Simulation summary

BaAg2Se2 in I41/amd | r2SCAN+rVV10 | volume of the conventional unit cell (Z = 4) 576.4 Å³
InNbC2 in P6_3mc, hexagonal | r²SCAN | volume of the conventional unit cell 122.9 Å³ | number of formula units Z 2 | volume per atom 15.36 Å³
Rb2BiNbO6 in Fm-3m | rSCAN | volume of the conventional unit cell (Z = 4) 567.6 Å³ | volume per atom 14.19 Å³
Ba8SrGa2 in C2/m, monoclinic | r²SCAN | volume of the conventional unit cell (Z = 2) 1129 Å³
InTiWN2 in P4mm | r²SCAN | volume of the conventional unit cell (60 atoms) 831.6 Å³ | volume per atom 13.86 Å³
HfTaN2 in C2/m, monoclinic | PET-OMAD-S (machine-learned potential) | volume of the conventional unit cell 268.6 Å³ | number of formula units Z 6 | volume per atom 11.19 Å³
TaPd9InGa in I4/mmm | PBEsol | volume of the conventional unit cell (Z = 4) 717.8 Å³
Zn3CdCl8 in R-3m | rev-vdW-DF2 | volume of the conventional unit cell (hexagonal axes) 796.9 Å³ | number of atoms in the cell 36
Pb3(AsO4)2 (lead(II) arsenate) in C2/c, monoclinic | HSE06 | volume of the conventional unit cell 901.2 Å³ | number of formula units Z 4
Ag9GaSn2 in P-3m1, trigonal | PET-MAD-S 1.6 (machine-learned potential) | volume of the conventional unit cell 220.8 Å³ | number of formula units Z 1
Pt5AlSn in P4/mmm, tetragonal | r2SCAN+SOC | volume of the conventional unit cell 116.7 Å³ | number of formula units Z 1 | volume per atom 16.68 Å³
tetragonal lead titanate | r²SCAN | volume of the conventional unit cell (5 atoms) 66.20 Å³
Cd5S3Te2 in I-4m2, tetragonal | PET-OMat-S (machine-learned potential) | volume of the conventional unit cell (20 atoms) 598.2 Å³ | volume per atom 29.91 Å³
AlInSb2 in P-4m2, tetragonal | LDA | volume of the conventional unit cell 123.1 Å³ | number of formula units Z 1
RbInAsH in P6_3mc, hexagonal | MACE-MPA-0+D3(BJ) (machine-learned potential) | volume of the conventional unit cell 208.0 Å³ | number of atoms in the cell 8 | volume per atom 26.00 Å³
Li2Si3O7 (lithium trisilicate) in Pbcm, orthorhombic | r2SCAN+rVV10 | volume of the conventional unit cell 566.3 Å³ | number of formula units Z 4